When LuCuO2 [R-3m] is calculated with DFT (PBEsol), the cell volume V (hexagonal axes) is 172.7 Å³ and the number of formula units Z is 3.

We ran DFT (LDA) on InGaS2 [P-6m2] and found that its cell volume V (8 atoms) is 181.5 Å³ and its volume per atom is 22.69 Å³.

We ran hybrid DFT (HSE06) on Mo4PdSi5 [P4/mmm] and found that its cell volume V is 138.2 Å³ and its number of atoms in the cell is 10.

When barium monoferrite (BaFe2O4) [Imm2] is calculated with r²SCAN+U, the cell volume V (28 atoms) is 443.0 Å³ and the volume per atom is 15.82 Å³.

When Y3Zr2PbSn2 [Cmcm] is calculated with DFT (r2SCAN), the cell volume V is 837.8 Å³ and the number of atoms in the cell is 32.

We ran HSEsol on Cu2ZnHfTe4 [P-42m] and found that its cell volume V is 219.0 Å³, its number of formula units Z is 1 and its volume per atom is 27.38 Å³.

When Cs4K2(O2)3 [Amm2] is calculated with DFT (r2SCAN), the cell volume V is 541.4 Å³ and the number of atoms in the cell is 24.

When SrCaTi2O6 [P4/mmm] is calculated with SevenNet-0+D3(BJ) (machine-learned potential), the cell volume V (10 atoms) is 117.8 Å³.

We ran PET-MAD-S 1.6 (machine-learned potential) on Au4SnGeSb2 [P2/m] (remark: doubtful: it relaxed to a cell whose proportions differ from the given one's by over 8%) and found that its cell volume V (8 atoms) is 176.8 Å³ and its volume per atom is 22.10 Å³.

We ran PET-OMat-S (machine-learned potential) on PdPt3 [Pmmm] and found that its cell volume V is 62.01 Å³, its number of atoms in the cell is 4 and its volume per atom is 15.50 Å³.

We ran SevenNet-l3i5 (machine-learned potential) on TaSbO5 [I4mm] and found that its cell volume V is 264.6 Å³ and its number of formula units Z is 2.

We ran DFT (PBEsol) on zinc selenogallate (ZnGa2Se4) [Fd-3m] and found that its cell volume V (56 atoms) is 1209 Å³.

When YAlN2 [P-6m2] is calculated with RPBE, the cell volume V is 57.61 Å³ and the number of atoms in the cell is 4.

We ran DFT (r2SCAN) on RuNiSi4 [P4/mmm] and found that its cell volume V is 83.21 Å³ and its number of formula units Z is 1.

When CaHfMoH6 [F-43m] is calculated with DFT (r2SCAN), the cell volume V is 330.8 Å³ and the number of atoms in the cell is 36.

When BaTiAsPO8 [P3] is calculated with DFT (r2SCAN), the cell volume V (12 atoms) is 166.9 Å³ and the volume per atom is 13.91 Å³.

When alpha-Ta2C [P-3m1] is calculated with PET-MAD-S 1.6 (machine-learned potential), the cell volume V (3 atoms) is 41.47 Å³ and the volume per atom is 13.82 Å³.

When indium mononitride (InN) [F-43m] is calculated with DFT (LDA), the cell volume V is 122.3 Å³, the number of atoms in the cell is 8 and the volume per atom is 15.29 Å³.

When LuAuOS [Cmme] is calculated with DFT (r2SCAN), the cell volume V is 272.8 Å³ and the number of atoms in the cell is 16.

We ran rSCAN on NiCu3 [Cmmm] and found that its cell volume V (Z = 2) is 89.24 Å³.

We ran DFT (PBEsol) on In4NP2As [R3m] and found that its cell volume V (hexagonal axes, 24 atoms) is 562.3 Å³.

When Hf3NbC4 [Pm-3m] is calculated with DFT (r2SCAN), the cell volume V is 97.12 Å³ and the number of formula units Z is 1.

When WC-type zirconium monotelluride is calculated with DFT (LDA), the cell volume V is 45.90 Å³, the number of atoms in the cell is 2 and the volume per atom is 22.95 Å³.

When SrCaAu2Zn [Imm2] is calculated with DFT (r2SCAN), the cell volume V (10 atoms) is 245.2 Å³.